DFT results

formula & theory & remark & result \\
\hline
1L WS$_2$ on an Ir (110) electrode & r2SCAN+rVV10 & - & work of adhesion W$_{adh}$ for rigid separation 1.72 J/m²; interface distance d 2.18 angstrom; WF of the contact 4.89 eV \\
monolayer HfSe2 on TiTe2 & r2SCAN+rVV10 & - & work of adhesion W$_{adh}$ for rigid separation 0.302 J/m²; interface distance d 3.293 angstrom; WF of the contact 5.027 eV; vacuum level shift on adding the 2D layer 0.059 eV \\
monolayer MoTe2 on Sb(0001) & r2SCAN+rVV10 & - & work of adhesion W$_{adh}$ for rigid separation 0.263 J/m²; interface distance d 3.65 angstrom; WF of the contact 4.14 eV; vacuum level shift on adding the 2D layer -0.0880 eV \\
1L TiS$_3$ on a NbC (100) electrode & r2SCAN+rVV10 & the sheet didn't stay whole & work of adhesion W$_{adh}$ for rigid separation 0.861 J/m²; interface distance d 2.95 angstrom; WF of the contact 3.71 eV; vacuum level shift on adding the 2D layer 1.16 eV \\
1L ZrSe$_2$ on an Ag (100) electrode & r2SCAN+rVV10 & - & work of adhesion W$_{adh}$ for rigid separation 0.853 J/m²; interface distance d 2.53 angstrom; WF of the contact 4.34 eV \\
1L antimonene on a Zn (0001) electrode & r2SCAN+rVV10 & - & work of adhesion W$_{adh}$ for rigid separation 0.466 J/m²; interface distance d 3.04 angstrom; WF of the contact 4.44 eV; vacuum level shift on adding the 2D layer -0.193 eV \\
1L MoSSe (Se side down) on an Al (100) electrode & r2SCAN+rVV10 & - & work of adhesion W$_{adh}$ for rigid separation 0.407 J/m²; interface distance d 3.152 angstrom; WF of the contact 4.418 eV; vacuum level shift on adding the 2D layer 0.798 eV \\
1L InSe on a Zr (0001) electrode & r2SCAN+rVV10 & the sheet didn't stay whole & work of adhesion W$_{adh}$ for rigid separation 4.636 J/m²; interface distance d 1.984 angstrom; WF of the contact 4.369 eV; vacuum level shift on adding the 2D layer 0.735 eV \\
1L PtTe$_2$ on a graphite electrode & r2SCAN+rVV10 & - & work of adhesion W$_{adh}$ for rigid separation 0.297 J/m²; interface distance d 3.629 angstrom; WF of the contact 4.116 eV; vacuum level shift on adding the 2D layer 0.341 eV \\
monolayer ZrS2 on Zn(0001) & r2SCAN+rVV10 & - & work of adhesion W$_{adh}$ for rigid separation 0.511 J/m²; interface distance d 2.893 angstrom; WF of the contact 4.482 eV; vacuum level shift on adding the 2D layer 0.808 eV \\
1L ZrS$_2$ on a Nb (100) electrode & r2SCAN+rVV10 & the sheet didn't stay whole & work of adhesion W$_{adh}$ for rigid separation 3.082 J/m²; interface distance d 1.732 angstrom; WF of the contact 3.696 eV; vacuum level shift on adding the 2D layer 1.527 eV \\
monolayer SnSe2 on TiS2 & r2SCAN+rVV10 & - & work of adhesion W$_{adh}$ for rigid separation 0.245 J/m²; interface distance d 3.31 angstrom; WF of the contact 6.00 eV; vacuum level shift on adding the 2D layer -0.209 eV \\
1L MoTe$_2$ on a 1T-TaSe$_2$ electrode & r2SCAN+rVV10 & - & work of adhesion W$_{adh}$ for rigid separation 0.352 J/m²; interface distance d 3.384 angstrom; WF of the contact 4.836 eV \\
monolayer ZrSe2 on PtTe2 & r2SCAN+rVV10 & - & work of adhesion W$_{adh}$ for rigid separation 0.283 J/m²; interface distance d 3.375 angstrom; WF of the contact 4.412 eV; vacuum level shift on adding the 2D layer 0.752 eV \\
1L WSi$_2$N$_4$ on an AuIn$_2$ (111) electrode & r2SCAN+rVV10 & - & work of adhesion W$_{adh}$ for rigid separation 0.293 J/m²; interface distance d 3.325 angstrom; WF of the contact 4.122 eV; vacuum level shift on adding the 2D layer -0.405 eV \\
1L MoS$_2$ on a NiSi$_2$ (110) electrode & r2SCAN+rVV10 & - & work of adhesion W$_{adh}$ for rigid separation 0.373 J/m²; interface distance d 3.25 angstrom; WF of the contact 4.94 eV; vacuum level shift on adding the 2D layer -0.00199 eV \\
monolayer MoSe2 on TiTe2 & r2SCAN+rVV10 & - & work of adhesion W$_{adh}$ for rigid separation 0.278 J/m²; interface distance d 3.61 angstrom; WF of the contact 5.03 eV; vacuum level shift on adding the 2D layer -0.0662 eV \\
monolayer ZrSe2 on PdTe2 & r2SCAN+rVV10 & - & work of adhesion W$_{adh}$ for rigid separation 0.276 J/m²; interface distance d 3.33 angstrom; WF of the contact 4.79 eV; vacuum level shift on adding the 2D layer 0.416 eV \\
monolayer MoSe2 on Au(110) & r2SCAN+rVV10 & - & work of adhesion W$_{adh}$ for rigid separation 0.819 J/m²; interface distance d 2.558 angstrom; WF of the contact 5.013 eV; vacuum level shift on adding the 2D layer -0.636 eV \\
1L h-BN on an Y (0001) electrode & r2SCAN+rVV10 & - & work of adhesion W$_{adh}$ for rigid separation 1.263 J/m²; interface distance d 2.592 angstrom; WF of the contact 3.335 eV; vacuum level shift on adding the 2D layer -0.686 eV \\
monolayer WSSe (Se side down) on Sb(0001) & r2SCAN+rVV10 & - & work of adhesion W$_{adh}$ for rigid separation 0.251 J/m²; interface distance d 3.591 angstrom; WF of the contact 4.177 eV; vacuum level shift on adding the 2D layer 0.625 eV \\
1L MoSSe (Se side down) on a WSi$_2$ (110) electrode & r2SCAN+rVV10 & - & work of adhesion W$_{adh}$ for rigid separation 0.761 J/m²; interface distance d 2.86 angstrom; WF of the contact 4.33 eV; vacuum level shift on adding the 2D layer 0.723 eV \\
1L antimonene on a Ni (111) electrode & r2SCAN+rVV10 & - & work of adhesion W$_{adh}$ for rigid separation 1.616 J/m²; interface distance d 2.245 angstrom; WF of the contact 4.946 eV; vacuum level shift on adding the 2D layer -0.534 eV \\
1L MoSSe (S side down) on a TiS$_2$ electrode & r2SCAN+rVV10 & - & work of adhesion W$_{adh}$ for rigid separation 0.282 J/m²; interface distance d 3.28 angstrom; WF of the contact 5.99 eV; vacuum level shift on adding the 2D layer -0.901 eV \\